Within r²SCAN, Ta2Ru3CrN6 (space group C2/m, monoclinic) is found to have a volume of the conventional unit cell (24 atoms) of 240.5 Å³.
Within PBEsol, beta-NiZn (space group Pm-3m) is found to have a volume of the conventional unit cell (Z = 1) of 23.03 Å³ and a volume per atom of 11.52 Å³.
Within r²SCAN+rVV10, Cs4NaPa3Se8 (space group R-3m, rhombohedral) is found to have a volume of the conventional unit cell (hexagonal axes, 48 atoms) of 1603 Å³.
Sc6TeSe5 (space group P3m1, trigonal) was studied in PBE+D3(BJ), where its volume of the conventional unit cell (12 atoms) equals 270.3 Å³.
Within r²SCAN, NaCl-type indium monoselenide is found to have a volume of the conventional unit cell of 201.5 Å³ and a number of formula units Z of 4.
NaCu3S2 (space group P-3m1, trigonal) was studied in r²SCAN, where its volume of the conventional unit cell equals 123.8 Å³ and its number of atoms in the cell equals 6.
In2AlPAs2 (space group P-3m1) was studied in BEEF-vdW, where its volume of the conventional unit cell equals 129.9 Å³ and its number of formula units Z equals 1.
MgCuGe (space group P4/nmm, tetragonal) was studied in PBE, where its volume of the conventional unit cell equals 101.1 Å³ and its number of formula units Z equals 2.
LuScB4 (space group Pmmm, orthorhombic) was studied in PBEsol, where its volume of the conventional unit cell equals 62.14 Å³ and its number of formula units Z equals 1.
Within r²SCAN, ordered Mg5Al1.5In0.5 (space group Cm, monoclinic) is found to have a volume of the conventional unit cell of 601.3 Å³, a number of atoms in the cell of 28 and a volume per atom of 21.47 Å³.
Within PBEsol, GaAlSSe2 (space group Cc, monoclinic) is found to have a volume of the conventional unit cell of 470.5 Å³, a number of formula units Z of 4 and a volume per atom of 23.52 Å³.
ScHf3N4 (space group Pm-3m) was studied in LDA, where its volume of the conventional unit cell equals 88.32 Å³ and its number of atoms in the cell equals 8.
AlB2-type terbium diboride was studied in PBE, where its volume of the conventional unit cell (3 atoms) equals 36.90 Å³.
Within PET-OMat-S (machine-learned potential), Ba2SnTiO6 (space group P4/mmm, tetragonal) is found to have a volume of the conventional unit cell of 139.1 Å³ and a number of formula units Z of 1.
rock-salt gallium(III) nitride (space group Fm-3m, cubic) was studied in PET-OMat-S (machine-learned potential), where its volume of the conventional unit cell equals 78.15 Å³ and its number of atoms in the cell equals 8.
Within PBEsol, Pd8AgZn2 (space group Immm, orthorhombic) is found to have a volume of the conventional unit cell (Z = 2) of 327.4 Å³.